Simulation summary

monoclinic Zr8C2N3 (space group C2/m, No. 12); r2SCAN meta-GGA; unscreened plasma frequency 2.76 eV; rms Fermi velocity ⟨v_F²⟩^(1/2) 3.05 ×10⁵ m/s; figure of merit ρ0λ 21.5 ×10⁻¹⁶ Ω m²; min. plasma freq. 2.56 eV; highest plasma frequency ωp in any direction 2.93 eV; electrical resistivity times electron mean free path (ρ·λ) for transport along the best axis 18.9 ×10⁻¹⁶ Ω m²
orthorhombic In3AsSe3 (space group Pmn21, No. 31); HSE06 hybrid DFT; computed minimum direct energy gap 1.01 eV; bandgap calculated with spin–orbit coupling (SOC) 1.01 eV
thortveitite-type Sc2Ge2O7 (space group C2/m, No. 12), Pb atom occupying a Sc lattice site, Pb doping level: 25%; vdW-DF-cx (remark: doubtful); total spin magnetic moment of the cell 0.000 μ_B; largest local magnetic moment (spin contribution) 0.000 μ_B
cubic Cu2Si (space group Fm-3m, No. 225); vdW-DF3-opt1; wavenumber of the lowest-lying optical phonon at the Brillouin zone centre (negative if imaginary) 165.0 1/cm